DFT results

PtPdLaP2 in I-4m2, no. 119 was studied in r²SCAN, where its unit cell volume (10 atoms) equals 177.5 Å³ and its volume per atom equals 17.75 Å³.
Ir3Co in Pm-3m, no. 221 was studied in r²SCAN+rVV10, where its unit cell volume equals 53.17 Å³ and its number of atoms in the cell equals 4.
Cs in Fm-3m, no. 225 was studied in r²SCAN, where its unit cell volume equals 496.3 Å³ and its number of atoms in the cell equals 4.
Ni3Au in R-3m was studied in PBEsol, where its unit cell volume (hexagonal axes) equals 148.5 Å³ and its number of atoms in the cell equals 12.
Within PBE, Mn4LaB4 in P4_2/n, no. 86 is found to have a unit cell volume of 202.1 Å³ and a number of formula units Z of 2.
Sn5Zn2Te8 in R-3m, no. 166 was studied in r²SCAN, where its unit cell volume (hexagonal axes, Z = 3) equals 1434 Å³.
Within PET-OMAD-S (machine-learned potential), IrSc6Te2 in P-62m, no. 189 is found to have a unit cell volume of 192.1 Å³ and a number of formula units Z of 1.
Fe3OCl5 in Cm, no. 8 was studied in r²SCAN+rVV10, where its unit cell volume (18 atoms) equals 357.1 Å³.